Simulation summary

compound, symmetry, theory, remark, formation energy [eV/atom], experiment
Cs2AgPtCl6, No. 123, r²SCAN+rVV10, -, -1.44, -
LiScCu2Sb2, No. 160, HSE06 hybrid DFT, -, -0.62, -
NbPO4, Cmcm, r2SCAN meta-GGA, -, -2.41, -
rock-salt LaTe, Fm-3m, r2SCAN meta-GGA, -, -1.84, "formation enthalpy -279.2 kJ/mol (298 K, Knudsen effusion mass spectrometry)"
AgFe(CO3)2, No. 148, r²SCANh, -, -1.36, -
Pb2HgWO6, R3, r2SCAN meta-GGA, -, -1.53, -
YScAl2N4, No. 166, DFT (PBE), -, -1.34, -
Mg2AlSbSe5, P3m1, r2SCAN meta-GGA, -, -0.99, -
Ga4P3As, No. 115, r2SCAN meta-GGA, doubtful: it includes the strain energy of another functional's geometry, -0.49, -
CaBrCl, No. 62, r²SCAN+rVV10, -, -2.54, -
CuNbOCl4, C2, r²SCAN+rVV10, -, -1.52, -
CaAc2P2, P4/nmm, r2SCAN meta-GGA, -, -1.39, -
InGaNAs, Pmc21, r²SCAN+D3(BJ), doubtful: it includes the strain energy of another functional's geometry, -0.13, -
WNi, No. 221, r2SCAN meta-GGA, -, 0.40, -
K35F39, I4/mmm, r²SCAN+rVV10, -, -2.82, -
GdAg4In, No. 186, r2SCAN meta-GGA, -, -0.23, -
Cu2ZrTeI4, No. 87, r²SCAN+rVV10, -, -0.51, -
YRh3Ga, No. 221, PET-OMAD-S (machine-learned potential), -, -0.15, -
HfNb2B4, No. 71, r2SCAN meta-GGA, -, -0.93, -
Ta3NbC4, No. 139, PET-OMAD-S (machine-learned potential), -, -0.68, -
Rb2PbSnPo4, No. 121, r²SCAN+rVV10, -, -0.60, -
LaAuSb2, No. 129, r2SCAN meta-GGA, -, -0.87, -
Tl3VO4, No. 160, DFT (PBE), -, -1.54, -
Rb2(IO3)(NO3), Pmn21, r²SCAN+rVV10, -, -1.07, -